DFT results

| compound | symmetry | method | remark | result |
|---|---|---|---|---|
| TaVC2 | P4/mmm | GGA-PBEsol | - | conventional cell volume 40.00 Å³; number of atoms in the cell 4 |
| L21 Rh2MnSn | - | rev-vdW-DF2 | - | volume of the conventional unit cell 243.2 Å³; number of atoms in the cell 16; volume per atom 15.20 Å³ |
| Ba3Pb5 | Cmcm | PET-OMat-S (machine-learned potential) | - | conventional cell volume 1220 Å³; number of atoms in the cell 32; volume per atom 38.13 Å³ |
| Ta5Pd | P4/mmm | GGA-PBEsol | - | unit cell volume 103.2 Å³; number of formula units Z 1 |
| BiGaO3 | C2/m | PET-OMat-S (machine-learned potential) | - | cell volume 276.1 Å³; number of atoms in the cell 20 |
| Mg6NiPtPd4 | I4/mmm | r2SCAN meta-GGA | - | unit cell volume 367.9 Å³; number of atoms in the cell 24 |
| CdZnO2 | P3m1 | SevenNet-0 (machine-learned potential) | - | unit cell volume (8 atoms) 116.8 Å³; volume per atom 14.61 Å³ |
| LiBeP | P4/nmm | LAK | - | volume of the conventional unit cell (Z = 2) 78.72 Å³ |
| BaLa5 | P4/mmm | r2SCAN meta-GGA | - | unit cell volume (Z = 1) 246.1 Å³; volume per atom 41.02 Å³ |
| YScInN3 | I4mm | GGA-PBE | - | unit cell volume (12 atoms) 158.5 Å³; volume per atom 13.21 Å³ |
| WO2 | Fm-3m | PET-OMat-S (machine-learned potential) | - | unit cell volume (Z = 4) 128.5 Å³ |
| rock-salt MgSe | Fm-3m | DFT-LDA | - | cell volume V 159.9 Å³; number of atoms in the cell 8 |
| Li7Zn6BeN7 | R3 | HSE06 hybrid DFT | - | unit cell volume (hexagonal axes, 63 atoms) 578.3 Å³; volume per atom 9.180 Å³ |
| LiH2PO4 | Cc | r2SCAN meta-GGA | - | unit cell volume (32 atoms) 311.0 Å³ |
| Cu2ZnSiS4 | Fmm2 | MACE-MPA-0 (machine-learned potential) | - | cell volume V (32 atoms) 590.8 Å³; volume per atom 18.46 Å³ |
| gamma-ZrH | - | r2SCAN meta-GGA | - | cell volume V 52.44 Å³; number of formula units Z 2 |
| Sc2Te | P4/nmm | GGA-PBEsol | - | unit cell volume 147.1 Å³; number of atoms in the cell 6; volume per atom 24.52 Å³ |
| CuAu-type InGaP2 | - | MS2 | - | unit cell volume 92.34 Å³; number of formula units Z 1; volume per atom 23.08 Å³ |
| Ge2S3F2 | R3c | r²SCAN+rVV10 | - | volume of the unit cell (hexagonal axes) 1932 Å³; number of formula units Z 12 |
| Mg2PdAg | Fm-3m | BEEF-vdW | - | conventional cell volume (16 atoms) 283.4 Å³ |
| Ba2RuZnO6 | Fm-3m | HSE06 hybrid DFT | not the ground state | cell volume (40 atoms) 522.5 Å³ |
| Rb2SrMgBi2 | P-4m2 | r2SCAN meta-GGA | - | cell volume V 250.4 Å³; number of formula units Z 1 |
| CdTa2O6 | C2/m | r2SCAN meta-GGA | - | volume of the conventional unit cell 240.1 Å³; number of formula units Z 2; volume per atom 13.34 Å³ |
| SnGeSSe3 | P3m1 | PBE+D3(BJ) | - | cell volume 139.0 Å³; number of formula units Z 1; volume per atom 23.17 Å³ |
| HfZr2GeO8 | Cmmm | GGA-PBEsol | - | unit cell volume 283.4 Å³; number of atoms in the cell 24 |
| HgCdTe2 | I-42d | r²SCAN+rVV10 | - | volume of the conventional unit cell 555.2 Å³; number of formula units Z 4; volume per atom 34.70 Å³ |
| KPd2Bi2 | C2/m | r²SCAN+rVV10 | - | volume of the unit cell (Z = 2) 264.6 Å³; volume per atom 26.46 Å³ |
| Li2MgZnAs2 | P-4m2 | GAM | - | unit-cell volume (6 atoms) 119.3 Å³; volume per atom 19.88 Å³ |
| Zn5S4Te | P3m1 | PET-OMAD-S (machine-learned potential) | - | unit-cell volume (20 atoms) 417.3 Å³ |
| BaZnF4 | Cmc21 | RPBE | - | volume of the conventional unit cell 399.1 Å³; number of formula units Z 4 |
| orthorhombic LaInO3 | Pnma | PET-OMAD-S (machine-learned potential) | - | volume of the unit cell 284.2 Å³; number of atoms in the cell 20 |
| Al4Sb3As | R-3m | r²SCAN+rVV10 | - | conventional cell volume (hexagonal axes) 526.0 Å³; number of atoms in the cell 24 |